At the PET-MAD-S 1.6 (machine-learned potential) level, NbV4Ge (Cmmm) shows a transverse speed of sound in a polycrystal of 2.707 km/s and an elastic Debye temperature of 373.7 K.

According to PBEsol, In4PNSb2 (Amm2) has a transverse speed of sound in a polycrystal of 1.472 km/s and an elastic Debye temperature of 166.2 K.

At the PBEsol level, Co4Ni3 (I4/mmm) shows a transverse speed of sound in a polycrystal of 3.480 km/s and an elastic Debye temperature of 530.0 K.

According to r2SCAN+rVV10, monoclinic AlB3N4 (Cm, no. 8) has a transverse speed of sound in a polycrystal of 5.564 km/s and an elastic Debye temperature of 910.2 K.

At the r2SCAN level, monoclinic ordered CdS0.75Te0.25 (Pm, no. 6) shows a transverse speed of sound in a polycrystal of 1.763 km/s and an elastic Debye temperature of 195.6 K.

At the MACE-MPA-0 (machine-learned potential) level, Ca6Pd2SbAu3 (Immm) shows a transverse speed of sound in a polycrystal of 1.826 km/s and an elastic Debye temperature of 209.4 K.

According to MACE-MPA-0 (machine-learned potential), Li2B2SeS3 (C2) has a transverse speed of sound in a polycrystal of 3.504 km/s and an elastic Debye temperature of 466.0 K.

According to PBEsol, tetragonal ordered In0.2Al0.8Sb (I-4, no. 82) has a transverse speed of sound in a polycrystal of 2.438 km/s and an elastic Debye temperature of 259.7 K.